Computed values

We ran r²SCAN+rVV10 on Bi2Ba3O in #55 and found that its theoretical band gap is 0.39 eV.
We ran HSE06 hybrid DFT on Co2NiMgO6 in #2 and found that its theoretical band gap is 2.00 eV.
When CuCo2O4 (spinel, Fd-3m) is measured, the optical gap is 1.38 eV (powder, direct transition, 32 nm crystallites, diffuse reflectance). We ran HSE06 hybrid DFT on copper cobaltite in #141 and found that its theoretical band gap is 2.48 eV.
We ran HSE06 hybrid DFT on CuTeF6 in #15 and found that its theoretical band gap is 3.08 eV.
We ran r2SCAN meta-GGA on Ag5AsO4F2 in #38 and found that its theoretical band gap is 0.09 eV.
We ran HSE06 hybrid DFT on V4YCa3O12 in #6 and found that its theoretical band gap is 0.00 eV.
When Ag2MgNpS4 in P2/m is calculated with r2SCAN meta-GGA, the theoretical band gap is 0.90 eV.
We ran TPSSh on AlCsS2 in #40 and found that its theoretical band gap is 4.38 eV.
We ran r2SCAN meta-GGA on Ni2ZrLa in #123 and found that its theoretical band gap is 0.00 eV.
We ran HSEsol on Rb2SBr4 in I4/mmm and found that its theoretical band gap is 3.06 eV.
When H6SiC3ONF5 in #62 is calculated with HSE06 hybrid DFT, the theoretical band gap is 7.68 eV.
We ran r²SCANh on Nb2FePtSn2 in I-42d (+1.5% biaxial strain in the (100) plane) and found that its theoretical band gap is 1.17 eV.
When HgMg13Si7 in #146 is calculated with r2SCAN meta-GGA, the theoretical band gap is 0.30 eV.
We ran r2SCAN meta-GGA on Al2InP2Sb in #119 and found that its theoretical band gap is 1.30 eV.
We ran r2SCAN meta-GGA on RuLa3Ba in #47 and found that its theoretical band gap is 0.00 eV.
In the lab, As2O3 (P21/c) shows a band gap of 4.0 eV (monoclinic). When claudetite (As2O3) in P21/c (on the r2SCAN+rVV10 structure) is calculated with G₀W₀@r²SCAN, the theoretical band gap is 6.01 eV.